DFT results

crystal & symmetry & functional & optical absorption per unit volume of a small spherical particle in water between 400 and 700 nm [μm²/μm³] & optical absorption per unit volume of a small spherical particle in water between 700 and 1350 nm [μm²/μm³] \\
\hline
InAgLi$_{2}$ & #216 & r2SCAN & 52 & 1.2 \\